First-principles data

TM gives In5AlP2As4 (P4mm) (remark: doubtful: it includes the strain energy of another functional's geometry) a formation energy of -0.1 eV/atom.
PET-OMat-S+D3(BJ) (machine-learned potential) predicts that Li3Ba2SrP3 (R32) has a formation energy of -0.9 eV/atom.
r2SCAN predicts that VTa2Se4 (C2/m) (remark: doubtful: it includes the strain energy of another functional's geometry) has a formation energy of -0.9 eV/atom.
r2SCAN+rVV10 predicts that In2PdHg2Cl8 (C2/m) has a formation energy of -0.9 eV/atom.
optPBE-vdW predicts that Fe₇Ta₆ μ phase (remark: doubtful: it includes the strain energy of another functional's geometry) has a formation energy of -0.2 eV/atom.
r2SCAN gives Ir₄ZrSr₂Ge₃ (No. 115) a formation energy of -0.7 eV/atom.
r2SCAN+rVV10 predicts that ThLa₂ (No. 166) (spin polarisation off) has a formation energy of 0.0 eV/atom.
optB86b-vdW gives PbLi₂F₆ (No. 162) a formation energy of -2.6 eV/atom.